TiNi4Rh (P6/mmm, hexagonal) / r2SCAN+SOC / orbital moments (spins along c, Ti) -0.005 μB / orbital moments (spins along c, Ni) 0.029 μB / orbital moments (spins along a, Ti) -0.003 μB / orbital moments (spins along a, Ni) 0.024 μB
Fe2MoAl (Fm-3m) / r2SCAN+SOC / orbital moments (spins along a, Fe) 0.048 μB